According to r²SCAN, Ba4CuZn3 (Pmm2) has an electric field gradient Vzz at Cu of -2.55 ×10²¹ V/m², a η of the EFG at Cu of 0.00, a magnitude of CQ(Cu) of 13.6 MHz and a highest Cu NQR frequency of 6.79 MHz.
According to r²SCAN, lutetium aluminum carbide (LuAl3C3) (P63/mmc, #194) has an electric field gradient Vzz at Lu of -2.49 ×10²¹ V/m², a η of the EFG at Lu of 0.00, a magnitude of CQ(Lu) of 210 MHz and a highest Lu NQR frequency of 45.0 MHz.
According to r²SCAN, CrMnGaC (P63mc) has an electric field gradient Vzz at C of 0.63 ×10²¹ V/m² and a η of the EFG at C of 0.00.
According to r²SCAN, scandium tantalum indium carbide (Sc2Ta4In3C3) (C2/c, #15) has an electric field gradient Vzz at Sc of 1.49 ×10²¹ V/m², a η of the EFG at Sc of 0.59, a magnitude of CQ(Sc) of 7.92 MHz and a highest Sc NQR frequency of 1.64 MHz.
According to r2SCAN+rVV10, cesium lanthanum gadolinium sulfide (Cs2LaGdS4) (P-3m1, #164) has an electric field gradient Vzz at Cs of -15.8 ×10²¹ V/m², a η of the EFG at Cs of 0.00, a magnitude of CQ(Cs) of 1.31 MHz, a highest Cs NQR frequency of 0.280 MHz, an electric field gradient Vzz at La of 4.06 ×10²¹ V/m² and a η of the EFG at La of 0.00.
At the r2SCAN+rVV10 level, (H3O)Cl·H2O (P21/c, #14) shows an electric field gradient Vzz at Cl of 3.11 ×10²¹ V/m², a η of the EFG at Cl of 0.65, a magnitude of CQ(Cl) of 6.14 MHz and a highest Cl NQR frequency of 3.28 MHz.
According to r²SCAN, CaSc2Pd2 intermetallic (P4/mbm, #127) has an electric field gradient Vzz at Ca of 5.04 ×10²¹ V/m², a η of the EFG at Ca of 0.00, a magnitude of CQ(Ca) of 4.98 MHz, a highest Ca NQR frequency of 1.07 MHz, an electric field gradient Vzz at Sc of 2.66 ×10²¹ V/m² and a η of the EFG at Sc of 0.08.
According to r2SCAN+rVV10, SrGeSe3 (P21/c) has an electric field gradient Vzz at Sr of 3.05 ×10²¹ V/m², a η of the EFG at Sr of 0.43, a magnitude of CQ(Sr) of 22.5 MHz, a highest Sr NQR frequency of 3.69 MHz, an electric field gradient Vzz at Ge of -5.82 ×10²¹ V/m² and a η of the EFG at Ge of 0.29.
At the r²SCAN level, Mg3RhIn3 intermetallic (P63/mmc, #194) shows an electric field gradient Vzz at In of -4.53 ×10²¹ V/m², a η of the EFG at In of 0.81, a magnitude of CQ(In) of 84.6 MHz and a highest In NQR frequency of 13.3 MHz.
According to r²SCAN, CaAg(SeO3)2 (C2/c, #15) has an electric field gradient Vzz at Se of -34.5 ×10²¹ V/m² and a η of the EFG at Se of 0.09.
At the r²SCAN level, lanthanum magnesium nickel germanide (La2MgNi4Ge3) (P-4m2, #115) shows an electric field gradient Vzz at La of -5.66 ×10²¹ V/m², a η of the EFG at La of 0.79, a magnitude of CQ(La) of 28.2 MHz, a highest La NQR frequency of 5.63 MHz, an electric field gradient Vzz at Mg of 0.96 ×10²¹ V/m² and a η of the EFG at Mg of 0.00.
According to r²SCAN, FrNO2 (P3121, #152) has an electric field gradient Vzz at O of -19.8 ×10²¹ V/m², a η of the EFG at O of 0.52, a magnitude of CQ(O) of 12.2 MHz and a highest O NQR frequency of 3.51 MHz.
According to r²SCAN, scandium aluminum germanide (Sc11Al2Ge8) (I4/mmm, #139) has an electric field gradient Vzz at Al of -1.50 ×10²¹ V/m², a η of the EFG at Al of 0.82, a magnitude of CQ(Al) of 5.32 MHz and a highest Al NQR frequency of 1.45 MHz.
At the r²SCAN level, Sc4Cu2AuAl intermetallic (R-3m, #166) shows an electric field gradient Vzz at Cu of 1.19 ×10²¹ V/m², a η of the EFG at Cu of 0.00, a magnitude of CQ(Cu) of 6.32 MHz, a highest Cu NQR frequency of 3.16 MHz, an electric field gradient Vzz at Al of -0.68 ×10²¹ V/m² and a η of the EFG at Al of 0.00.
According to r2SCAN+rVV10, rubidium cadmium tin bromide (RbCdSnBr6) (P-31c, #163) has an electric field gradient Vzz at Sn of -0.30 ×10²¹ V/m², a η of the EFG at Sn of 0.01, an electric field gradient Vzz at Br of -21.4 ×10²¹ V/m², a η of the EFG at Br of 0.92, a magnitude of CQ(Br) of 160 MHz and a highest Br NQR frequency of 90.2 MHz.
According to r2SCAN+rVV10, C13H11BF2N2O (P-1, #2) has an electric field gradient Vzz at B of -0.41 ×10²¹ V/m², a η of the EFG at B of 0.73, a magnitude of CQ(B) of 0.406 MHz, a highest B NQR frequency of 0.220 MHz, an electric field gradient Vzz at O of 12.8 ×10²¹ V/m² and a η of the EFG at O of 0.11.